chalcopyrite AuInTe2
functional: PBEsol+SOC
unit cell volume (Z = 4): 520.3 Å³
volume per atom: 32.52 Å³

Hg2SnI2 (space group Cmmm)
functional: r²SCAN+rVV10
volume of the conventional unit cell: 360.1 Å³
number of formula units Z: 2

Nb4C3 (space group C2/m)
functional: r²SCAN
cell volume: 176.4 Å³
number of formula units Z: 2

BaWSiN4 (space group I-4)
functional: HSE06
cell volume V: 251.2 Å³
number of atoms in the cell: 14

Mg5In4Al (space group P4/mmm)
functional: PET-OMat-S (machine-learned potential)
cell volume V (10 atoms): 226.4 Å³

Ba2Ag3AuSn4 (space group P-4m2)
functional: r²SCAN
conventional cell volume (Z = 1): 267.3 Å³
volume per atom: 26.73 Å³

Rb3TaO4 (space group Pnma)
functional: HSE06
volume of the conventional unit cell (32 atoms): 718.1 Å³

ZrV2Ru3 (space group P4/mmm)
functional: GGA-PBEsol
unit cell volume: 86.70 Å³
number of formula units Z: 1
volume per atom: 14.45 Å³

SnMo2S8 (space group C2/m)
functional: r²SCAN+rVV10
unit-cell volume: 474.9 Å³
number of formula units Z: 2

NaTaTe2 (space group P63/mmc)
functional: r²SCAN
cell volume V (8 atoms): 201.9 Å³

Sr4CdCuP2As2 (space group Pm)
functional: LDA
cell volume: 260.7 Å³
number of formula units Z: 1
volume per atom: 26.07 Å³

NaLaPb2O6 (space group P4/mmm)
functional: GGA-PBEsol
conventional cell volume (10 atoms): 149.4 Å³
volume per atom: 14.94 Å³